Calculated properties

compound & functional & volume change on formation from the elements [%] & formation enthalpy ΔH$_f$ [eV/atom] & energy relative to the lowest-energy decomposition products [eV/atom] \\
\hline
AuGa with 3 of 12 Au atoms replaced by Pd & r²SCAN & -5.18 & -0.339 & -0.0092 \\